{"formula": "Y2CuAu", "sg": "Fm-3m, No. 225", "xc": "HSE", "volume of the conventional unit cell (Z = 4) [Å³]": 357.8}
{"formula": "wurtzite AlP", "sg": "P63mc", "xc": "GGA-PBE", "unit cell volume (Z = 2) [Å³]": 83.44}
{"formula": "ordered Hf0.5Ti0.5Si", "sg": "Pmc2_1, No. 26", "xc": "GGA-PBEsol", "unit cell volume (8 atoms) [Å³]": 125.6}
{"formula": "AgZn4Pd2AuO8", "sg": "Pmmm", "xc": "HSE", "volume of the conventional unit cell [Å³]": 205.3, "number of formula units Z": 1}
{"formula": "LuYO4", "sg": "Cm, No. 8", "xc": "SevenNet-0 (machine-learned potential)", "remark": "doubtful: it relaxed to a cell whose proportions differ from the given one's by over 8%", "unit cell volume (12 atoms) [Å³]": 151.4}
{"formula": "Sr3SmRhO6", "sg": "R-3c, No. 167", "xc": "r²SCAN", "unit-cell volume (hexagonal axes) [Å³]": 955.0, "number of formula units Z": 6}
{"formula": "potassium neodymium tungstate", "sg": "C2/m, No. 12", "xc": "HSE", "unit cell volume [Å³]": 671.5, "number of formula units Z": 4}
{"formula": "WPt2", "sg": "I4/mmm, No. 139", "xc": "optB86b-vdW", "unit-cell volume [Å³]": 93.52, "number of formula units Z": 2}
{"formula": "MgSc3Ru2", "sg": "P4/mmm, No. 123", "xc": "PET-MAD-S 1.6 (machine-learned potential)", "cell volume V [Å³]": 113.7, "number of atoms in the cell": 6}
{"formula": "KTlBr4", "sg": "I4_1/a, No. 88", "xc": "GGA-PBE", "conventional cell volume (24 atoms) [Å³]": 946.3}
{"formula": "zinc-blende Si0.5Ge0.5", "sg": "F-43m, No. 216", "xc": "GGA-PBE", "unit-cell volume (8 atoms) [Å³]": 175.7}
{"formula": "tungsten ditelluride", "sg": "Pmn2_1, No. 31", "xc": "HSE06+D3(BJ)", "cell volume (12 atoms) [Å³]": 285.1}
{"formula": "C5N5S3Cl", "sg": "P2_1/c, No. 14", "xc": "r2SCAN+rVV10", "conventional cell volume [Å³]": 889.8, "number of atoms in the cell": 56, "volume per atom [Å³]": 15.89}
{"formula": "Mg3NiO4", "sg": "Pm-3m, No. 221", "xc": "r²SCAN", "volume of the conventional unit cell [Å³]": 73.44, "number of formula units Z": 1, "volume per atom [Å³]": 9.180}
{"formula": "Hg2TaOF5", "sg": "P-1", "xc": "r2SCAN+D4", "volume of the conventional unit cell (Z = 2) [Å³]": 306.5}
{"formula": "iron vanadate", "sg": "F-43m, No. 216", "xc": "HSE", "cell volume V (24 atoms) [Å³]": 545.5}